DFT results

Formula, Symmetry, Method, Result
Cu₂InAlO₄, C2/m, r2SCAN+rVV10, volume of the conventional unit cell 186.8 Å³; number of formula units Z 2
Pd₅SnS, P4/mmm, PBEsol, conventional cell volume 108.6 Å³; number of atoms in the cell 7
NbW4Mo2, Cm, SevenNet-0 (machine-learned potential), unit cell volume 229.7 Å³; number of formula units Z 2
Ni₃ZnC, Pm-3m, r2SCAN, volume of the conventional unit cell 52.00 Å³; number of formula units Z 1
CuHg₂GaSe₄, Fmm2, PET-OMat-S (machine-learned potential), unit cell volume 846.2 Å³; number of formula units Z 4; volume per atom 26.44 Å³
1T-niobium diselenide, -, rVV10, cell volume V 68.05 Å³; number of formula units Z 1
HfCu₂In, Fm-3m, rSCAN, unit-cell volume (Z = 4) 256.1 Å³
Au₂CuVTe₄, P-42m, PET-MAD-S 1.6 (machine-learned potential), unit cell volume 229.0 Å³; number of formula units Z 1; volume per atom 28.62 Å³